formula, space group, system, theory, remark, result
wurtzite gallium nitride, "P6₃mc, #186", In_{Ga}-In_{Ga} complex, HSE06, -, total magnetic moment in charge state 0 0 Bohr magnetons
low quartz (silica), -, C_{O}-Hf_{Si} complex, HSE06, C_O–Hf_Si(+4) can rearrange into a lower defect; C_O–Hf_Si(+4) has rearranged away from the named sites; C_O–Hf_Si(+4) may not be converged; the host may rearrange around C_O–Hf_Si(+4), total magnetic moment in charge state +4 0 Bohr magnetons
monoclinic ZrO2, P21/c, Al on Zr's site, HSE06, the host may rearrange around Al_Zr(+1), total magnetic moment in charge state +1 2 Bohr magnetons
HZO, "Pc, #7", "Sc_{Hf}-Sr_{Hf} complex, alloy with ordered site occupancy", HSE06, -, total magnetic moment in charge state 0 1 Bohr magnetons; total magnetic moment in charge state -1 0 Bohr magnetons; total magnetic moment in charge state -3 0 Bohr magnetons